First-principles data

rhombohedral sodium lithium gallium fluoride Na2LiGaF6 (R3); r²SCAN, of the electrons alone, at long wavelengths; refractive index n 1.409; n_max − n_min 0.000